First-principles data

Within PBEsol, Ca₂Ru₂Zn (Immm, no. 71) is found to have a unit cell volume (10 atoms) of 200.8 Å³.